Simulation summary

HSE06 hybrid DFT predicts that VTiO$_{4}$ (C2/m) has a largest spin moment on one atom of 0.782 μB.

r2SCAN meta-GGA gives CuSrF$_{4}$ (Cmc2$_{1}$) a bulk over shear modulus of 2.81, a longitudinal sound speed of 4.84 km/s, a transverse sound speed of 2.38 km/s, a mean sound speed of 2.67 km/s, a Debye temperature of 333 K and a minimum lattice thermal conductivity of 0.94 W/(m K).